Within r²SCAN, triclinic Nb2Sr6O11 (P1, #1) is found to have a Pugh's ratio B/G of 2.01, a speed of sound (longitudinal) of 5.72 km s⁻¹, a S-wave velocity VS of 3.13 km s⁻¹, a mean sound velocity vm of 3.49 km s⁻¹, a Debye temperature θD of 417 K and a κph,min of 1.1 W/(m·K).

Within r²SCAN, tetragonal GaNbPd2 (P4/mmm, #123) (remark: metallic, and in good metals electrons carry most of the heat) is found to have a Pugh's ratio B/G of 2.80, a speed of sound (longitudinal) of 5.21 km s⁻¹, a S-wave velocity VS of 2.56 km s⁻¹, a mean sound velocity vm of 2.88 km s⁻¹, a Debye temperature θD of 346 K and a κph,min of 0.94 W/(m·K).

hexagonal Ta4GeC2As (P-6m2, #187) was studied in r²SCAN (remark: metallic, and in good metals electrons carry most of the heat), where its Pugh's ratio B/G equals 1.71, its speed of sound (longitudinal) equals 5.60 km s⁻¹, its S-wave velocity VS equals 3.21 km s⁻¹, its mean sound velocity vm equals 3.57 km s⁻¹, its Debye temperature θD equals 439 K and its κph,min equals 1.1 W/(m·K).

Within r²SCAN, triclinic Mo13V2 (P-1, #2) (remark: metallic, and in good metals electrons carry most of the heat) is found to have a Pugh's ratio B/G of 2.22, a speed of sound (longitudinal) of 6.57 km s⁻¹, a S-wave velocity VS of 3.49 km s⁻¹, a mean sound velocity vm of 3.90 km s⁻¹, a Debye temperature θD of 467 K and a κph,min of 1.2 W/(m·K).

Within r²SCAN, La8NiSn2 (C2/m) (remark: metallic, and in good metals electrons carry most of the heat) is found to have a Pugh's ratio B/G of 2.50, a speed of sound (longitudinal) of 3.11 km s⁻¹, a S-wave velocity VS of 1.59 km s⁻¹, a mean sound velocity vm of 1.78 km s⁻¹, a Debye temperature θD of 168 K and a κph,min of 0.35 W/(m·K).

Ca2InGaS5 (Cmc21) was studied in r²SCAN, where its Pugh's ratio B/G equals 2.60, its speed of sound (longitudinal) equals 4.63 km s⁻¹, its S-wave velocity VS equals 2.34 km s⁻¹, its mean sound velocity vm equals 2.62 km s⁻¹, its Debye temperature θD equals 280 K and its κph,min equals 0.67 W/(m·K).

tetragonal AuCu4Sc5 (P4/mmm, #123) was studied in r²SCAN (remark: metallic, and in good metals electrons carry most of the heat), where its Pugh's ratio B/G equals 2.24, its speed of sound (longitudinal) equals 4.97 km s⁻¹, its S-wave velocity VS equals 2.63 km s⁻¹, its mean sound velocity vm equals 2.94 km s⁻¹, its Debye temperature θD equals 338 K and its κph,min equals 0.85 W/(m·K).

BaSn2P2 (R-3m) was studied in r2SCAN+rVV10, where its Pugh's ratio B/G equals 1.39, its speed of sound (longitudinal) equals 4.23 km s⁻¹, its S-wave velocity VS equals 2.56 km s⁻¹, its mean sound velocity vm equals 2.83 km s⁻¹, its Debye temperature θD equals 280 K and its κph,min equals 0.57 W/(m·K).

Within r2SCAN+U, rhombohedral Na3CoN6O12 (R-3, #148) is found to have a Pugh's ratio B/G of 2.06, a speed of sound (longitudinal) of 4.66 km s⁻¹, a S-wave velocity VS of 2.53 km s⁻¹, a mean sound velocity vm of 2.82 km s⁻¹, a Debye temperature θD of 369 K and a κph,min of 1.0 W/(m·K).

Within r²SCAN, tetragonal Al15AuPt4La5 (I4mm, #107) (remark: metallic, and in good metals electrons carry most of the heat) is found to have a Pugh's ratio B/G of 1.95, a speed of sound (longitudinal) of 4.91 km s⁻¹, a S-wave velocity VS of 2.71 km s⁻¹, a mean sound velocity vm of 3.02 km s⁻¹, a Debye temperature θD of 329 K and a κph,min of 0.77 W/(m·K).

trigonal Ga2Au2AgSc (P-3m1, #164) was studied in r²SCAN (remark: metallic, and in good metals electrons carry most of the heat), where its Pugh's ratio B/G equals 3.30, its speed of sound (longitudinal) equals 3.70 km s⁻¹, its S-wave velocity VS equals 1.72 km s⁻¹, its mean sound velocity vm equals 1.93 km s⁻¹, its Debye temperature θD equals 221 K and its κph,min equals 0.58 W/(m·K).

trigonal Ac2O2Se (P-3m1, #164) was studied in r²SCAN, where its Pugh's ratio B/G equals 1.93, its speed of sound (longitudinal) equals 4.30 km s⁻¹, its S-wave velocity VS equals 2.38 km s⁻¹, its mean sound velocity vm equals 2.65 km s⁻¹, its Debye temperature θD equals 277 K and its κph,min equals 0.62 W/(m·K).

Within r²SCAN, orthorhombic Cu4Ca3Si4 (Immm, #71) (remark: metallic, and in good metals electrons carry most of the heat) is found to have a Pugh's ratio B/G of 1.85, a speed of sound (longitudinal) of 5.91 km s⁻¹, a S-wave velocity VS of 3.31 km s⁻¹, a mean sound velocity vm of 3.68 km s⁻¹, a Debye temperature θD of 418 K and a κph,min of 1.0 W/(m·K).

Within r2SCAN+rVV10, trigonal Cu3CsS2 (P-3m1, #164) is found to have a Pugh's ratio B/G of 2.04, a speed of sound (longitudinal) of 2.93 km s⁻¹, a S-wave velocity VS of 1.60 km s⁻¹, a mean sound velocity vm of 1.78 km s⁻¹, a Debye temperature θD of 178 K and a κph,min of 0.39 W/(m·K).

Y8Se3S4 (C2/m) was studied in r²SCAN (remark: metallic, and in good metals electrons carry most of the heat), where its Pugh's ratio B/G equals 1.97, its speed of sound (longitudinal) equals 5.23 km s⁻¹, its S-wave velocity VS equals 2.87 km s⁻¹, its mean sound velocity vm equals 3.20 km s⁻¹, its Debye temperature θD equals 333 K and its κph,min equals 0.74 W/(m·K).

monoclinic CrMn5O8 (C2/m, #12) was studied in r2SCAN+U, where its Pugh's ratio B/G equals 3.04, its speed of sound (longitudinal) equals 6.90 km s⁻¹, its S-wave velocity VS equals 3.30 km s⁻¹, its mean sound velocity vm equals 3.71 km s⁻¹, its Debye temperature θD equals 495 K and its κph,min equals 1.5 W/(m·K).

Within r²SCAN, Zr3BTe (Cmcm) (remark: metallic, and in good metals electrons carry most of the heat) is found to have a Pugh's ratio B/G of 1.65, a speed of sound (longitudinal) of 5.63 km s⁻¹, a S-wave velocity VS of 3.26 km s⁻¹, a mean sound velocity vm of 3.62 km s⁻¹, a Debye temperature θD of 400 K and a κph,min of 0.93 W/(m·K).

Ti2Fe2CoRhGa2 (P-4m2) was studied in r²SCAN (remark: metallic, and in good metals electrons carry most of the heat), where its Pugh's ratio B/G equals 1.52, its speed of sound (longitudinal) equals 6.50 km s⁻¹, its S-wave velocity VS equals 3.85 km s⁻¹, its mean sound velocity vm equals 4.26 km s⁻¹, its Debye temperature θD equals 547 K and its κph,min equals 1.5 W/(m·K).

Within r²SCAN, tetragonal PdCoLaGe2 (I-4m2, #119) (remark: metallic, and in good metals electrons carry most of the heat) is found to have a Pugh's ratio B/G of 1.78, a speed of sound (longitudinal) of 4.86 km s⁻¹, a S-wave velocity VS of 2.75 km s⁻¹, a mean sound velocity vm of 3.06 km s⁻¹, a Debye temperature θD of 344 K and a κph,min of 0.82 W/(m·K).

Within r2SCAN+rVV10, Tm5Sb3 (P63/mcm) (remark: metallic, and in good metals electrons carry most of the heat) is found to have a Pugh's ratio B/G of 1.81, a speed of sound (longitudinal) of 3.72 km s⁻¹, a S-wave velocity VS of 2.10 km s⁻¹, a mean sound velocity vm of 2.33 km s⁻¹, a Debye temperature θD of 235 K and a κph,min of 0.51 W/(m·K).

Within r2SCAN+rVV10, monoclinic Ge2SiSe4 (P2_1/c, #14) is found to have a Pugh's ratio B/G of 1.63, a speed of sound (longitudinal) of 2.80 km s⁻¹, a S-wave velocity VS of 1.63 km s⁻¹, a mean sound velocity vm of 1.80 km s⁻¹, a Debye temperature θD of 182 K and a κph,min of 0.39 W/(m·K).

orthorhombic Ce2Si7 (Cmmm, #65) was studied in r²SCAN (remark: metallic, and in good metals electrons carry most of the heat), where its Pugh's ratio B/G equals 1.55, its speed of sound (longitudinal) equals 6.02 km s⁻¹, its S-wave velocity VS equals 3.54 km s⁻¹, its mean sound velocity vm equals 3.92 km s⁻¹, its Debye temperature θD equals 452 K and its κph,min equals 1.1 W/(m·K).

Within r²SCAN, rhombohedral ScYS2 (R-3m, #166) (remark: metallic, and in good metals electrons carry most of the heat) is found to have a Pugh's ratio B/G of 1.94, a speed of sound (longitudinal) of 6.38 km s⁻¹, a S-wave velocity VS of 3.52 km s⁻¹, a mean sound velocity vm of 3.93 km s⁻¹, a Debye temperature θD of 435 K and a κph,min of 1.0 W/(m·K).

rhombohedral Co2NiAsO6 (R3, #146) was studied in r2SCAN+U, where its Pugh's ratio B/G equals 2.11, its speed of sound (longitudinal) equals 7.42 km s⁻¹, its S-wave velocity VS equals 4.00 km s⁻¹, its mean sound velocity vm equals 4.46 km s⁻¹, its Debye temperature θD equals 627 K and its κph,min equals 1.9 W/(m·K).